Formula  Symmetry  Method  Result
Ba$_{5}$Sn$_{4}$O$_{13}$  #123  r2SCAN meta-GGA  volume of the unit cell 653.0 Å³; number of atoms in the cell 44
CsRbLiGaAs2  C2/m  HSE06+D3  cell volume V (24 atoms) 623.3 Å³
CuPt-type InGaP$_{2}$  -  GGA-PBEsol  volume of the conventional unit cell (hexagonal axes) 272.5 Å³; number of formula units Z 3
silica (SiO$_{2}$)  #12  r2SCAN meta-GGA  volume of the unit cell 1897 Å³; number of formula units Z 32